Task: estimate the PET-OMat-S+D3(BJ) (machine-learned potential) result for As$_2$Sb$_2$Se$_3$Te$_3$ [P$\bar{1}$].
Answer: volume of the unit cell 269.8 Å³ and number of atoms in the cell 10

Q: What does r²SCAN+rVV10 give for iridium ditelluride [P$\bar{3}$m1]?
A: The cell volume V is 73.05 Å³ and the number of atoms in the cell is 3.

Task: estimate the LDA result for LaPd6Si4 [P-6m2].
Answer: unit-cell volume 166.2 Å³ and number of formula units Z 1

Task: estimate the r²SCAN result for LiRuO$_3$ [R3c].
Answer: volume of the conventional unit cell (hexagonal axes) 288.3 Å³, number of formula units Z 6 and volume per atom 9.610 Å³